First-principles data

r2SCAN predicts that Sc4Zn3In (R-3m) has a unit cell volume (hexagonal axes, Z = 3) of 467.0 Å³.

PBEsol gives Sn2Pb6Se5S3 (No. 6) a cell volume of 429.4 Å³ and a number of atoms in the cell of 16.